Crystal	Symmetry	System	Functional	Work of adhesion to Ru(0001) by r2SCAN [J/m²]	Wetting ratio with Ru(0001) by r2SCAN
Nb3Mo5	P4/mmm	partner: Ru(0001)	DFT (r2SCAN)	4.50	0.80